DFT results

Compound  Symmetry  System  Theory  Result
elpasolite Rb2NaYF6  -  n-type carriers  HSE06+SOC  highest power factor over relaxation time (300 K) 3.0 ×10¹⁰ W/(m K² s); highest power factor over relaxation time (600 K) 8.4 ×10¹⁰ W/(m K² s); highest power factor over relaxation time (900 K) 15 ×10¹⁰ W/(m K² s)
alpha-Ag3VO4  -  -  r²SCAN  bulk over shear modulus 5.35; longitudinal sound speed 3.75 km/s; transverse sound speed 1.45 km/s; mean sound speed 1.65 km/s; Debye temperature 201 K; minimum lattice thermal conductivity 0.62 W/(m K)
intermetallic TaV2Mo3  I4/mmm, No. 139  -  HSE06  energy of formation -0.12 eV/atom
intermetallic La3Fe4Sn13  Pm-3n, No. 223  double counting: fixed, bands: pbesol, kelvin: 600  PBEsol+DMFT at 600 K with a fixed double counting, paramagnetic  paramagnet's gap by DMFT 0.0 eV; mass enhancement by DMFT 1.62; electronic heat capacity coefficient γ by DMFT, per formula unit 53.6 mJ/(mol K²); paramagnet's largest lasting local moment along one axis by DMFT 0.87 μB; largest instantaneous local moment along one axis by DMFT 1.92 μB